Calculated properties

Calculations on InAuSe₂ (space group No. 121) (at T = 300 K) with r²SCAN+rVV10 yield a frequency below which heat is carried in 100 nm grains (50%) of 27 cm-1 and a frequency below which heat is carried in 100 nm grains (90%) of 64 cm-1. With r2SCAN, we obtain for Sc₄As₃Te (space group No. 65) a density of 5.098 g/cm³, a mean distance to the nearest neighbour of 2.735 Å, a lattice constant a of 7.906 Å, a lattice constant b of 11.15 Å, a lattice constant c of 3.933 Å and a mean distance from As to its 6 nearest neighbours of 2.754 Å. Calculations on Cr₂SiO₄ (space group No. 70) with HSE06 yield a spin moment of Cr of 3.01 μB. With HSE06, we obtain for a P_La center in a-La₂Si₂O₇ (remark: this method missed its lab check; a learned potential made the glass; often inside a band) a standard deviation over sites of the vertical level above valence band (charge +1 to +2) of 0.26 eV.